shimazakiite-4O (Ca$_2$B$_2$O$_5$) by r2SCAN → net magnetic moment per formula unit 0.00 μB
TiCr$_2$Ge$_6$ in #21 by PBE (remark: another spin order may be lower) → net moment per formula unit 2.00 μB
Na$_2$SrEuF$_8$ in #119 by r2SCAN → total magnetic moment per formula unit 5.00 μB
Mo$_2$SiO$_8$ in #13 by HSE06 → magnetic moment 0.00 μB/formula unit
Heusler MnCo$_2$Ge by r2SCAN+rVV10 → total magnetic moment per formula unit 5.02 μB
CsScO$_2$ in #160 by PBEsol → magnetic moment 0.00 μB/formula unit
Sn$_4$Se$_3$S$_5$ in #156 by r2SCAN+rVV10 → magnetic moment per formula unit 0.00 μB
Mn$_3$Sn in #194 by HSE06 (remark: other calculations of this phase find no net moment) → magnetic moment per formula unit 10.56 μB
MnFeCo2Ni4 in Pmm2 by r2SCAN (remark: another spin order may be lower) → net moment 12.91 μB per formula unit
Eu$_2$CuZn in #160 by LDA (remark: another spin order may be lower) → total magnetic moment 14.40 μB/formula unit
DyZrSb in I4/mmm by r2SCAN (remark: 4f moments left out; the magnetic order is undecided) → net moment 0.21 μB/formula unit
TlCoZrF$_7$ in #63 by r2SCAN (remark: another spin order may be lower) → total spin moment per formula unit 3.0 μB
La4O5 in P-3m1 by r2SCAN (remark: the magnetic order is undecided) → magnetic moment 0.00 μB/formula unit
Ca$_3$GaN$_3$ in #176 by r2SCAN → total spin moment 0.00 μB/formula unit
CoAl$_3$O$_6$ in #146 by HSE06 → net magnetic moment 0.00 μB per formula unit
Ti6InBi in Pm-3 by PBEsol → net moment 0.00 μB per formula unit